* Tl4CdI6 [P4/mnc], on the r2SCAN+rVV10 structure: B3LYP (remark: it relaxed far from the starting structure) calculated lowest direct bandgap 3.08 eV; vs measured: band gap = 2.8 eV
* Ag3Ru(NH3)6(CN)6·2H2O [#2]: hybrid DFT (HSE06) calculated lowest direct bandgap 2.37 eV
* MgSbF5 [#14]: hybrid DFT (HSE06) calculated lowest direct bandgap 5.60 eV, calculated E_gap with SO coupling 5.56 eV
* KWCl6 [C2/c]: r²SCAN+U+rVV10 calculated lowest direct bandgap 1.40 eV, calculated E_gap with SO coupling 1.36 eV